Computed values

* NbCr6Ru6B8 (P6/m): PBE unit cell volume 215.2 Å³, number of formula units Z 1
* rock-salt SnTe (Fm-3m): HSEsol unit cell volume 248.2 Å³, number of atoms in the cell 8
* K2AuFeH6 (P4/mmm): PBE unit cell volume (Z = 1) 125.4 Å³
* AlB4P5 (R3m): PBEsol unit cell volume (hexagonal axes) 390.2 Å³, number of formula units Z 3
* Cd3Zn3S2Te4 (P3m1): PET-OMat-S (machine-learned potential) conventional cell volume (Z = 1) 354.4 Å³
* NiAs-type MnSe: r²SCAN conventional cell volume (4 atoms) 78.96 Å³, volume per atom 19.74 Å³
* Cs3SeO4F (I4/mcm): r²SCAN volume of the conventional unit cell 809.3 Å³, number of formula units Z 4
* La3Y3Bi3Te2Se (Cm): r2SCAN+D3(BJ)-ATM cell volume 757.5 Å³, number of atoms in the cell 24, volume per atom 31.56 Å³